## Pd2Mn (space group Pnma)
r2SCAN meta-GGA results
unit cell volume: 178.6 Å³
number of formula units Z: 4

## AlWSi (space group Fdd2)
r2SCAN meta-GGA results
unit cell volume: 340.1 Å³
number of formula units Z: 8
volume per atom: 14.17 Å³